Calculations on Na3MoCl6 (P-31c) with r2SCAN+U+rVV10 yield an electron DOS effective mass of 5.1 mₑ, a N_c at room temperature of 2.9e+20 cm⁻³, a separation between the lowest conduction band and the next one of the same spin of 0.00 eV, a spin splitting between the conduction band edges of 0.42 eV, an effective mass of holes of 5.3 mₑ and a valence-band density-of-states effective mass of 9.0 mₑ.

With RPA+ on HSE06's orbitals, we obtain for vacancy-mediated S diffusion on the N sublattice in AlN (wurtzite, charge state +2) (remark: The guest and the vacancy have formal charges of one sign, so they may repel, and be kept together only by the definition; The program warned of gap_may_close; this method missed its lab check) a (0 0 1) in-plane migration barrier of 4.84 eV.

With DFT (r2SCAN), we obtain for La6Mg23Ir (#225) a shear elastic modulus of 20.9 GPa, an elastic modulus (E) of 53.3 GPa, a Poisson's coefficient ν of 0.27, a volumetric mass density of 3.35 g/cc, a bulk modulus −V(∂P/∂V) of 39.2 GPa and a universal elastic anisotropy (A_U) of 0.51.

With DFT (PBEsol), we obtain for SrPdSn3 (#107) a density of states within about 0.2 eV of the Fermi energy of 0.341 states/eV per atom.

Calculations on As on Si's site next to Te on Si's site in diamond cubic Si (Fd-3m) with hybrid DFT (HSE06) yield a (2+/1+) level relative to the valence band maximum of 0.07 eV and a (2+/1+) level's depth below the conduction band minimum of 1.07 eV.

Calculations on ScTiN2 (#166) with r2SCAN with the coupling to phonons yield a r2SCAN Sommerfeld coefficient of 4.50 mJ/(mol K²).

Calculations on Fd-3m Ca2Ta2O7(110) on C2/c LiTa3O8(110) with r2SCAN+rVV10 with HSE06 band edges yield a barrier height for holes going from the film to the substrate of 1.51 eV and a barrier height for electrons going from the substrate to the film of 0.32 eV.

Calculations on electrons in cubic KCdF3 (Pm-3m) with r2SCAN with spin–orbit coupling yield a (PF/τ)_max (300 K) of 2.9 ×10¹⁰ W/(m K² s), a (PF/τ)_max (600 K) of 8.1 ×10¹⁰ W/(m K² s) and a (PF/τ)_max (900 K) of 15 ×10¹⁰ W/(m K² s).

With r2SCAN+U, we obtain for CsMgPuF6 (#74) a magnitude of the Mg quadrupole coupling constant of 6.98 MHz and a highest nuclear quadrupole resonance frequency of magnesium of 2.03 MHz.

Calculations on In7As2P5 (R3m) with PET-MAD-S 1.6 (machine-learned potential) yield an elastic stiffness coefficient c44 of 24.38 GPa, a VRH Poisson's ratio of 0.305, a H_V (empirical estimate) of 4.199 GPa, a polycrystalline longitudinal sound velocity of 4.470 km s⁻¹, a shear sound speed (polycrystalline) of 2.366 km s⁻¹ and a Debye temperature from elastic constants of 264.2 K.

Calculations on FeRhO3 (P63/mmc) with r2SCAN+U (remark: the magnetic order is undecided) yield a maximum on-site magnetic moment of 3.76 μ_B, a μ_0M_s of 0.36 T and an energy of the lowest non-ferromagnetic order relative to the ferromagnetic state of -262.5 meV per magnetic atom.

With r2SCAN+rVV10, we obtain for MgMnTe2 (#115) a calculated electronic band gap of 2.50 eV.

Calculations on electrons in Rb3Sc(OH)6 (R-3c) with HSE06 with spin–orbit coupling yield a (PF/τ)_max (300 K) of 3.0 ×10¹⁰ W/(m K² s), a (PF/τ)_max (600 K) of 8.1 ×10¹⁰ W/(m K² s) and a (PF/τ)_max (900 K) of 15 ×10¹⁰ W/(m K² s).

With DFT (r2SCAN), we obtain for TiWIr6 (#187) a zz component of the Ti electric-field-gradient tensor in its principal axis system of -1.45 ×10²¹ V/m², an EFG asymmetry (Ti) of 0.00, a magnitude of the Ti quadrupole coupling constant of 8.63 MHz, a highest nuclear quadrupole resonance frequency of titanium of 1.85 MHz, a zz component of the W electric-field-gradient tensor in its principal axis system of -6.67 ×10²¹ V/m² and an EFG asymmetry (W) of 0.00.

With hybrid DFT (HSE06), we obtain for AlS (#12) a calculated electronic band gap of 2.61 eV.

With r2SCAN+rVV10, we obtain for SrLa4Y3Se8 (#166) an unscreened intraband plasma energy of 4.44 eV, a first (lowest) plasmon energy of 11.50 eV, a plasmonic quality factor −ε_1/ε_2 at 633 nm of 0.53, a solar-weighted absorptance of an optically thick sample of 42 %, a luminous transmittance of a 10 nm thick film of 74 % and a hyperbolic window width of 0.00 eV.

Calculations on Pr4O4(AsO4)Br (P42/m) with DFT (r2SCAN) yield an effective mass of conduction electrons within the a–b plane of 0.44 mₑ and an electron mass parallel to the c-axis of 0.58 mₑ.

With DFT (r2SCAN), we obtain for Co3VSe4 (#160) a conduction-band effective mass of 5.80 mₑ.

Calculations on Rb2Sn2O3 (R-3m) (+2.4% shear strain between [1-100] and [0001]) with DFT (PBEsol) yield a softest optical mode frequency at q = 0 (negative if unstable) of 36.78 cm^-1.

With DFT (r2SCAN), we obtain for Ba4SrB3N6 (#229) an enthalpy of formation of -1.15 eV atom⁻¹.

Calculations on F on the S site in Pt2SnS6 (#12) (site 4i at 0.33 0 0.9) with r2SCAN+rVV10 with HSE06 band edges yield a number of unpaired electrons (q = +1) of 0.00, a number of unpaired electrons (q = 0) of 1 and a number of unpaired electrons (q = -1) of 0.00.

With DFT (r2SCAN), we obtain for SrCa2PN (P4/mmm) an electron DOS effective mass of 0.39 mₑ, a N_c at room temperature of 6.2e+18 cm⁻³, an energy separation to the next conduction band of 0.14 eV, an effective mass of holes of 0.36 mₑ, a valence-band density-of-states effective mass of 0.39 mₑ and an effective density of states at the valence band edge at room temperature of 6.2e+18 cm⁻³.

Calculations on ScRuGa5 (P4/mmm) with hybrid DFT (HSE06) yield a softest optical mode frequency at q = 0 (negative if unstable) of 93.14 cm^-1.

Calculations on Ba2NiZn3Ge4 (P-4m2) with DFT (r2SCAN) yield an unscreened intraband plasma energy of 4.19 eV, a smallest principal Drude plasma energy ħω_p of 2.59 eV, a first (lowest) plasmon energy of 12.33 eV, a solar-weighted absorptance of an optically thick sample of 41 %, a luminous transmittance of a 10 nm thick film of 27 % and a hyperbolic window width of 0.00 eV.

Calculations on HfZr3S8 (Pm) with evGW0@PBEsol yield a calculated electronic band gap of 1.85 eV.

With DFT (PBEsol), we obtain for Hf4Fe3Co (#123) a magnetic moment of 0.09 μB per atom.

With DFT (r2SCAN), we obtain for GdTa7O19 (#188) a thermal expansion coefficient along the a axis at room temperature of 8.8 ppm/°C, a linear thermal expansion coefficient α_b at room temperature of 8.8 ppm/°C and a coefficient of thermal expansion (CTE) in the c direction at room temperature of -0.2 ppm/°C.

With HSE06 with spin–orbit coupling, we obtain for the GaAs/In0.5625Al0.4375As0.5P0.5 interface on GaAs(001) a barrier height for electrons going from the first layer to the second layer of 0.239 eV, a barrier height for holes going from the first layer to the second layer of 0.330 eV, a calculated band gap E_g of the first layer of 1.30 eV and a calculated band gap E_g of the second layer of 1.87 eV.

With r2SCAN+U, we obtain for a random alloy of Y0.125Ca0.875TiO3 (Pnma) a mixing energy of -3.7 meV atom⁻¹, a regular-solution coefficient of the mixing energy of -0.171 eV per shared site, a net spin magnetic moment per atom of 0.02 μB per atom, a volumetric mass density of 4.21 g/cc and an excess volume relative to Vegard's law of -0.2 %.

Calculations on a W vacancy in ScWN3 (#11) with r2SCAN with HSE06 band edges (remark: further charges may be stable) yield a zero-phonon energy for hole capture at a centre of charge +1 of 1.57 eV, a Franck–Condon shift for hole capture at charge +1 of 0.72 eV, an average phonon energy ⟨ħω⟩ for hole trapping at a defect of charge +1 of 57 meV, a S (Huang–Rhys, lower bound) for h⁺ capture at q = +1 of 12.5 and an emission maximum assuming radiative hole capture by a center of charge +1 of 0.86 eV.

Calculations on Fe2Pd8Zn (C2/m) with DFT (r2SCAN) yield an iron 3d density of states at the Fermi energy per eV per iron atom of 0.89, a palladium 4d density of states at the Fermi energy per eV per palladium atom of 0.30 and a zinc 3d density of states at the Fermi energy per eV per zinc atom of 0.008.

Calculations on Cd3ZnS3Te (#156) with SG4 yield an enthalpy of formation of -0.47 eV atom⁻¹.